{"compound": "SrMg2Ag4Zn", "space_group": "R-3m", "method": "r²SCAN", "Ag 4d PDOS per atom integrated over occupied states": 9.9, "barycentre of the filled part of the Ag 4d band referenced to the Fermi energy [eV]": -5.23, "Zn 3d PDOS per atom integrated over occupied states": 10, "barycentre of the filled part of the Zn 3d band referenced to the Fermi energy [eV]": -7.68}
{"compound": "Ti5GaSb2", "space_group": "I4/mcm", "method": "r²SCAN", "Ti 3d PDOS per atom integrated over occupied states": 3.0, "barycentre of the filled part of the Ti 3d band referenced to the Fermi energy [eV]": -1.42, "Ga 4s PDOS per atom integrated over occupied states": 1.1, "barycentre of the filled part of the Ga 4s band referenced to the Fermi energy [eV]": -6.93, "Ga 4p PDOS per atom integrated over occupied states": 2.6, "barycentre of the filled part of the Ga 4p band referenced to the Fermi energy [eV]": -2.80}
{"compound": "γ-lead tetragermanate", "method": "r²SCAN", "Pb 6s PDOS per atom integrated over occupied states": 1.9, "barycentre of the filled part of the Pb 6s band referenced to the valence band edge E_v [eV]": -4.81, "Pb 6p PDOS per atom integrated over occupied states": 0.8, "barycentre of the filled part of the Pb 6p band referenced to the valence band edge E_v [eV]": -2.89, "Ge 4s PDOS per atom integrated over occupied states": 0.6, "barycentre of the filled part of the Ge 4s band referenced to the valence band edge E_v [eV]": -7.55}
{"compound": "La2PdPt", "space_group": "R-3m, No. 166", "method": "r²SCAN", "Pt 5d PDOS per atom integrated over occupied states": 8.9, "barycentre of the filled part of the Pt 5d band referenced to the Fermi energy [eV]": -3.59}
{"compound": "Ca2AuN", "space_group": "R-3m, No. 166", "method": "r²SCAN", "Au 5d PDOS per atom integrated over occupied states": 9.9, "barycentre of the filled part of the Au 5d band referenced to the valence band edge E_v [eV]": -3.20, "N 2p PDOS per atom integrated over occupied states": 4.8, "barycentre of the filled part of the N 2p band referenced to the valence band edge E_v [eV]": -0.37}
{"compound": "RbZn3(CO3)4", "space_group": "R32, No. 155", "method": "r²SCAN", "Rb 4p PDOS per atom integrated over occupied states": 6.0, "barycentre of the filled part of the Rb 4p band referenced to the Fermi energy [eV]": -8.26, "Zn 3d PDOS per atom integrated over occupied states": 9.9, "barycentre of the filled part of the Zn 3d band referenced to the Fermi energy [eV]": -4.44, "C 2p PDOS per atom integrated over occupied states": 1.4, "barycentre of the filled part of the C 2p band referenced to the Fermi energy [eV]": -6.24}
{"compound": "Y3MgRhPt2Zn2", "space_group": "Amm2, No. 38", "method": "r²SCAN", "Zn 3d PDOS per atom integrated over occupied states": 10, "barycentre of the filled part of the Zn 3d band referenced to the Fermi energy [eV]": -7.24}
{"compound": "Tl3Pu2VS6", "space_group": "C2/m, No. 12", "method": "r²SCAN", "Tl 6s PDOS per atom integrated over occupied states": 1.8, "barycentre of the filled part of the Tl 6s band referenced to the Fermi energy [eV]": -5.14, "Tl 6p PDOS per atom integrated over occupied states": 0.9, "Pu 6d PDOS per atom integrated over occupied states": 2.1, "Pu 5f PDOS per atom integrated over occupied states": 5.3, "barycentre of the filled part of the Pu 5f band referenced to the Fermi energy [eV]": -0.82}
{"compound": "Eu2AgSi3", "space_group": "Fddd, No. 70", "method": "r²SCAN", "Eu 5d PDOS per atom integrated over occupied states": 1.7, "barycentre of the filled part of the Eu 5d band referenced to the Fermi energy [eV]": -2.94, "Eu 4f PDOS per atom integrated over occupied states": 6.8, "barycentre of the filled part of the Eu 4f band referenced to the Fermi energy [eV]": -0.29, "Ag 4d PDOS per atom integrated over occupied states": 9.7, "barycentre of the filled part of the Ag 4d band referenced to the Fermi energy [eV]": -5.71}
{"compound": "K3In(AsO4)2", "space_group": "C2/m", "method": "r²SCAN", "K 3p PDOS per atom integrated over occupied states": 6.0, "barycentre of the filled part of the K 3p band referenced to the valence band edge E_v [eV]": -11.38, "In 5s PDOS per atom integrated over occupied states": 0.5, "barycentre of the filled part of the In 5s band referenced to the valence band edge E_v [eV]": -5.54, "In 5p PDOS per atom integrated over occupied states": 0.7, "barycentre of the filled part of the In 5p band referenced to the valence band edge E_v [eV]": -3.92}
{"compound": "Al4SnO7", "space_group": "Pmn21, No. 31", "method": "r²SCAN", "Al 3p PDOS per atom integrated over occupied states": 0.7, "barycentre of the filled part of the Al 3p band referenced to the valence band edge E_v [eV]": -4.12, "Sn 5s PDOS per atom integrated over occupied states": 1.6, "barycentre of the filled part of the Sn 5s band referenced to the valence band edge E_v [eV]": -3.40, "Sn 5p PDOS per atom integrated over occupied states": 1.0, "barycentre of the filled part of the Sn 5p band referenced to the valence band edge E_v [eV]": -2.65}
{"compound": "PbPmInBr6", "space_group": "P-31c", "method": "r2SCAN+rVV10", "Pb 6s PDOS per atom integrated over occupied states": 2.0, "barycentre of the filled part of the Pb 6s band referenced to the valence band edge E_v [eV]": -7.02, "Pb 6p PDOS per atom integrated over occupied states": 1.4, "Pm 5d PDOS per atom integrated over occupied states": 1.7, "In 5s PDOS per atom integrated over occupied states": 1.9, "barycentre of the filled part of the In 5s band referenced to the valence band edge E_v [eV]": -2.22}